formula	symmetry	case	method	remark	Sommerfeld coefficient [mJ/(mol K²)]
La5Nb2O12	C2/m	-	PBEsol+DMFT	-	7.11
Y2FeCo3	P63/mmc	-	PBEsol+DMFT	-	41.850
Cr3Si-type Mo3Al	-	-	PBEsol+DMFT	-	4.216
TiVPtS6	Cm	-1% biaxial strain in the (010) plane	PBEsol+DMFT	-	35.127
Heusler NbCo2Al	-	-0.5% uniaxial strain along [001]	PBEsol+DMFT	-	25.840
TiMn2B	Cmcm	-	PBEsol+DMFT	-	15.644
NbFeAs	P-62m	-	PBEsol+DMFT	not the ground state	21.438
IrCo2Pt2	P4/n	-	PBEsol+DMFT	-	49.065